1. ZnTiNb$_{2}$O$_{8}$ in #3: DFT-r2SCAN volumetric mass density 5.35 g/cm³, energy above the convex hull of competing phases 23 meV/atom, cohesive energy of the solid 6.28 eV/atom
2. Na$_{3}$PaNp$_{2}$N$_{6}$ in #12: DFT-r2SCAN mean atomic volume 15.2 Å^3/atom